Q: What does r²SCAN give for WC-type TeZr?
A: The density is 7.46 g/cm^3, the E<sub>compound</sub> − E<sub>competing</sub> phases is -24 meV per atom and the electronic DOS g(E<sub>F</sub>) is 0.13 per eV per atom.

Q: What does r²SCAN give for CeCo4B (space group P6/mmm)?
A: The density of states at the Fermi level is 0.84 per eV per atom.

Task: estimate the r2SCAN+rVV10 with HSE06 band edges result for a selenium monovacancy in GeSe<sub>3</sub>Tl<sub>2</sub> (space group P-1) (crystallographic site 2i, (x, y, z) = (0.24, 0.78, 0.08)) (remark: further charges may be stable; From another starting structure this defect rearranged the whole cell, so a lower form exists, its energies are upper limits, and its levels may be wrong).
Answer: (+2/0) charge transition level above the VBM 0.04 eV and (+2/0) charge transition level below the CBM 1.55 eV

Q: What does MACE-MPA-0 (machine-learned potential) give for Ni<sub>2</sub>PdSn<sub>4</sub> (space group R-3m) (at p = 12 GPa)?
A: The lowest q = 0 optical phonon frequency ν<sub>opt</sub> (minus sign if imaginary) is 90.27 cm^-1.